Calculated properties

G-phase Hf$_{6}$Co$_{7}$Al$_{16}$; r2SCAN+rVV10; largest site-resolved magnetic moment: 0.73 Bohr magnetons; saturation magnetic polarisation J$_{s}$: 0.17 T; magnitude of the spin polarization at the Fermi level: 39 %
Sm$_{2}$MnCo$_{3}$Si$_{4}$ (P$\bar{4}$m2); r2SCAN (remark: 4f moments left out); largest site-resolved magnetic moment: 2.99 Bohr magnetons; saturation magnetic polarisation J$_{s}$: 0.17 T; magnitude of the spin polarization at the Fermi level: 13 %; FM stabilisation energy against the most favourable competing order: 7 meV per magnetic atom
TiV$_{2}$S$_{7}$ (P$\bar{1}$); r2SCAN+rVV10 (remark: the magnetic order is undecided); largest site-resolved magnetic moment: 1.23 Bohr magnetons; saturation magnetic polarisation J$_{s}$: 0.06 T; magnitude of the spin polarization at the Fermi level: 75 %; FM stabilisation energy against the most favourable competing order: -4 meV per magnetic atom
Mn$_{7}$CrO$_{8}$ (P4$_{2}$/mmc); r2SCAN+U; largest site-resolved magnetic moment: 3.98 Bohr magnetons; saturation magnetic polarisation J$_{s}$: 0.00 T; FM stabilisation energy against the most favourable competing order: -196 meV per magnetic atom
Cu$_{3}$WO$_{5}$ (Cm); r2SCAN+U (remark: the magnetic order is undecided); largest site-resolved magnetic moment: 0.57 Bohr magnetons; saturation magnetic polarisation J$_{s}$: 0.05 T; magnitude of the spin polarization at the Fermi level: 38 %; FM stabilisation energy against the most favourable competing order: -20 meV per magnetic atom
FeMn2YSr2O9 (No. 165); r2SCAN+U (remark: the magnetic order is undecided); largest site-resolved magnetic moment: 3.88 Bohr magnetons; saturation magnetic polarisation J$_{s}$: 0.77 T; FM stabilisation energy against the most favourable competing order: 0.0 meV per magnetic atom
Cu$_{5}$FeO$_{8}$ (P$\bar{1}$); r2SCAN+U (remark: the magnetic order is undecided); largest site-resolved magnetic moment: 3.92 Bohr magnetons; saturation magnetic polarisation J$_{s}$: 0.23 T; magnitude of the spin polarization at the Fermi level: 85 %; FM stabilisation energy against the most favourable competing order: -71 meV per magnetic atom
V$_{3}$Si$_{2}$O$_{8}$ (Pc); r2SCAN+U; largest site-resolved magnetic moment: 1.94 Bohr magnetons; saturation magnetic polarisation J$_{s}$: 0.00 T; FM stabilisation energy against the most favourable competing order: -93 meV per magnetic atom
Co$_{7}$Ni$_{2}$ (P$\bar{3}$1m); r2SCAN; largest site-resolved magnetic moment: 2.04 Bohr magnetons; saturation magnetic polarisation J$_{s}$: 1.72 T; magnitude of the spin polarization at the Fermi level: 71 %; FM stabilisation energy against the most favourable competing order: 102 meV per magnetic atom
EuCuO2 (R-3m); r2SCAN (remark: the magnetic order is undecided); largest site-resolved magnetic moment: 6.08 Bohr magnetons; saturation magnetic polarisation J$_{s}$: 1.07 T; FM stabilisation energy against the most favourable competing order: 3 meV per magnetic atom
PrEu$_{2}$O$_{3}$ (P$\bar{3}$m1); r2SCAN (remark: 4f moments left out; the magnetic order is undecided); largest site-resolved magnetic moment: 6.60 Bohr magnetons; saturation magnetic polarisation J$_{s}$: 1.67 T; magnitude of the spin polarization at the Fermi level: 32 %; FM stabilisation energy against the most favourable competing order: 2 meV per magnetic atom
Sc$_{2}$Si (Pnma); r2SCAN+rVV10; largest site-resolved magnetic moment: 0.49 Bohr magnetons; saturation magnetic polarisation J$_{s}$: 0.35 T; magnitude of the spin polarization at the Fermi level: 15 %; FM stabilisation energy against the most favourable competing order: 26 meV per magnetic atom
MgFe$_{2}$Cr$_{3}$O$_{8}$ (R3m); r2SCAN+U; largest site-resolved magnetic moment: 3.99 Bohr magnetons; saturation magnetic polarisation J$_{s}$: 0.00 T; FM stabilisation energy against the most favourable competing order: -45 meV per magnetic atom
Rb$_{2}$MnF$_{4}$ (I4/mmm); r2SCAN+U+rVV10; largest site-resolved magnetic moment: 4.23 Bohr magnetons; saturation magnetic polarisation J$_{s}$: 0.00 T; FM stabilisation energy against the most favourable competing order: -23 meV per magnetic atom
LiMoIn$_{26}$P$_{26}$ (F$\bar{4}$3m); r2SCAN+rVV10; largest site-resolved magnetic moment: 3.46 Bohr magnetons; saturation magnetic polarisation J$_{s}$: 0.04 T; FM stabilisation energy against the most favourable competing order: 15 meV per magnetic atom
GdZnGa (P6$_{3}$/mmc); r2SCAN; largest site-resolved magnetic moment: 7.20 Bohr magnetons; saturation magnetic polarisation J$_{s}$: 1.41 T; magnitude of the spin polarization at the Fermi level: 2 %; FM stabilisation energy against the most favourable competing order: 11 meV per magnetic atom
ZnPdScF7 (C2221); r2SCAN; largest site-resolved magnetic moment: 1.38 Bohr magnetons; saturation magnetic polarisation J$_{s}$: 0.00 T; FM stabilisation energy against the most favourable competing order: -33 meV per magnetic atom
KPb14MoS16 (I4/mmm); r2SCAN+rVV10 (remark: the magnetic order is undecided); largest site-resolved magnetic moment: 2.06 Bohr magnetons; saturation magnetic polarisation J$_{s}$: 0.04 T; FM stabilisation energy against the most favourable competing order: -4 meV per magnetic atom
Mn$_{2}$ZnAl$_{3}$ (Pmma); r2SCAN; largest site-resolved magnetic moment: 3.22 Bohr magnetons; saturation magnetic polarisation J$_{s}$: 0.81 T; magnitude of the spin polarization at the Fermi level: 31 %; FM stabilisation energy against the most favourable competing order: 9 meV per magnetic atom
V$_{6}$NiGa (Pm$\bar{3}$); r2SCAN; largest site-resolved magnetic moment: 0.32 Bohr magnetons; saturation magnetic polarisation J$_{s}$: 0.32 T; magnitude of the spin polarization at the Fermi level: 40 %; FM stabilisation energy against the most favourable competing order: 6 meV per magnetic atom
Nd2CoC (Immm); r2SCAN (remark: 4f moments left out); largest site-resolved magnetic moment: 1.09 Bohr magnetons; saturation magnetic polarisation J$_{s}$: 0.00 T; magnitude of the spin polarization at the Fermi level: 0.00 %; FM stabilisation energy against the most favourable competing order: -47 meV per magnetic atom
BaSrNi (C2/m); r2SCAN (remark: the magnetic order is undecided); largest site-resolved magnetic moment: 0.40 Bohr magnetons; saturation magnetic polarisation J$_{s}$: 0.00 T; magnitude of the spin polarization at the Fermi level: 0.00 %; FM stabilisation energy against the most favourable competing order: -4 meV per magnetic atom
ZrRuO$_{4}$ (P2/c); r2SCAN; largest site-resolved magnetic moment: 1.10 Bohr magnetons; saturation magnetic polarisation J$_{s}$: 0.00 T; FM stabilisation energy against the most favourable competing order: -2 meV per magnetic atom
MnVSe$_{3}$F (C2/m); r2SCAN+rVV10; largest site-resolved magnetic moment: 3.44 Bohr magnetons; saturation magnetic polarisation J$_{s}$: 0.51 T; magnitude of the spin polarization at the Fermi level: 93 %; FM stabilisation energy against the most favourable competing order: 7 meV per magnetic atom